Computed values

We ran revTPSS on orthorhombic AsIn<sub>4</sub>P<sub>2</sub>Sb [Pmm2] and found that its unit-cell volume is 229.9 Å³ and its number of formula units Z is 1.
When hexagonal GePdTa [P-6m2] is calculated with SCAN (remark: doubtful: the cell isn't fully relaxed), the volume of the conventional unit cell (3 atoms) is 46.24 Å³ and the volume per atom is 15.41 Å³.
We ran r2SCAN+SOC on NbPtGe [Pnma] and found that its unit cell volume is 192.0 Å³ and its number of formula units Z is 4.
When tetragonal As<sub>4</sub>CdSi<sub>2</sub>Zn [I-4] is calculated with r2SCANh, the cell volume V is 361.3 Å³ and the number of formula units Z is 2.
We ran HSE06 on CaMnCr4Se8 [F-43m] and found that its cell volume is 1292 Å³ and its number of atoms in the cell is 56.
When D022 tantalum trialuminide is calculated with PBEsol, the unit cell volume (Z = 2) is 124.8 Å³.
We ran r2SCAN+U+rVV10 on calcium ferrite (CaFe<sub>2</sub>O<sub>4</sub>) and found that its cell volume is 296.2 Å³ and its number of atoms in the cell is 28.
When SrPbCl4 [P4/mmm] is calculated with LDA, the conventional cell volume is 158.2 Å³ and the number of atoms in the cell is 6.
When rhombohedral Ge<sub>3</sub>PbTe<sub>4</sub> [R3m] is calculated with PET-OMat-S (machine-learned potential), the cell volume (hexagonal axes) is 749.0 Å³, the number of atoms in the cell is 24 and the volume per atom is 31.21 Å³.
We ran r2SCAN on Hf3C2 [R3m] and found that its conventional cell volume (hexagonal axes, 15 atoms) is 225.0 Å³.
When spinel zinc chromite is calculated with HSEsol, the unit cell volume (56 atoms) is 560.6 Å³.
When rhombohedral BeCl<sub>6</sub>GeNa<sub>2</sub> [R3] is calculated with HSE06, the volume of the conventional unit cell (hexagonal axes) is 790.9 Å³, the number of formula units Z is 3 and the volume per atom is 26.36 Å³.
When tetragonal CaGePtSi<sub>2</sub> [I4mm] is calculated with optB88-vdW, the volume of the conventional unit cell is 188.4 Å³ and the number of formula units Z is 2.
When orthorhombic F<sub>3</sub>NaNb [Imma] is calculated with PBEsol (remark: doubtful: the cells may be in different spin or electronic states, so their differences needn't come from the stated change), the unit cell volume is 246.9 Å³ and the number of atoms in the cell is 20.
We ran r2SCAN+rVV10 on rhombohedral IrNiSi<sub>3</sub>V [R3m] and found that its unit-cell volume (hexagonal axes, 18 atoms) is 255.8 Å³ and its volume per atom is 14.21 Å³.
We ran r2SCAN+rVV10 on orthorhombic AuInTe<sub>2</sub> [Pbcn] and found that its unit cell volume (Z = 4) is 509.4 Å³ and its volume per atom is 31.84 Å³.
When hexagonal xenon (Xe) [P6<sub>3</sub>/mmc] is calculated with vdW-DF3-opt1, the conventional cell volume (2 atoms) is 109.7 Å³.
When orthorhombic CeNb<sub>3</sub>O<sub>9</sub> [Pmmm] is calculated with r2SCAN, the volume of the unit cell (26 atoms) is 365.0 Å³.
When monoclinic C<sub>5</sub>H<sub>14</sub>ClN<sub>3</sub> [P2<sub>1</sub>/c] is calculated with PET-OMAD-S+D3(BJ) (machine-learned potential), the volume of the conventional unit cell is 759.7 Å³ and the number of atoms in the cell is 92.
When cubic GaIrRuTi [F-43m] is calculated with PET-OMAD-S (machine-learned potential), the cell volume is 220.9 Å³, the number of atoms in the cell is 16 and the volume per atom is 13.80 Å³.
We ran r2SCAN on orthorhombic Fe<sub>2</sub>P<sub>3</sub>Sc<sub>2</sub>Ti<sub>2</sub> [Amm2] and found that its unit-cell volume (Z = 2) is 260.1 Å³ and its volume per atom is 14.45 Å³.
We ran PET-OMat-S (machine-learned potential) on orthorhombic AlW [Cmme] and found that its volume of the unit cell (Z = 4) is 127.3 Å³.
When HfGeO4 [Cmmm] is calculated with PBE, the cell volume is 136.0 Å³ and the number of formula units Z is 2.
We ran PBE on cubic dinickel silicide (Ni<sub>2</sub>Si) [Fm-3m] and found that its unit cell volume is 150.5 Å³ and its number of formula units Z is 4.
We ran PET-MAD-S 1.6 (machine-learned potential) on orthorhombic C<sub>3</sub>Si<sub>5</sub>Sn<sub>2</sub> [Imm2] and found that its unit-cell volume (20 atoms) is 327.3 Å³ and its volume per atom is 16.36 Å³.
When orthorhombic AuCaIr [Imma] is calculated with HISS, the unit cell volume is 231.6 Å³, the number of formula units Z is 4 and the volume per atom is 19.30 Å³.
When monoclinic O<sub>6</sub>ScV<sub>2</sub> [Cm] is calculated with r2SCAN+U, the cell volume V is 388.4 Å³, the number of formula units Z is 4 and the volume per atom is 10.79 Å³.
When rhombohedral Ag<sub>2</sub>MgNd [R-3m] is calculated with PBEsol, the unit cell volume (hexagonal axes, Z = 3) is 261.6 Å³.
We ran r2SCAN+rVV10 on triclinic Ag<sub>2</sub>AsCsS<sub>3</sub>Se [P1] and found that its unit cell volume is 207.1 Å³ and its number of formula units Z is 1.
When cubic cesium hexafluorogermanate (Cs<sub>2</sub>GeF<sub>6</sub>) [Fm-3m] is calculated with HSE06, the cell volume is 759.2 Å³ and the number of formula units Z is 4.
When KAuC2 [P42/mmc] is calculated with PET-OMat-S (machine-learned potential), the volume of the unit cell (Z = 2) is 211.3 Å³.
When monoclinic As<sub>3</sub>Ba<sub>2</sub>BiCa<sub>2</sub>Zn<sub>2</sub> [Cm] is calculated with MACE-MPA-0+D3(BJ) (machine-learned potential), the unit cell volume (Z = 2) is 554.1 Å³ and the volume per atom is 27.71 Å³.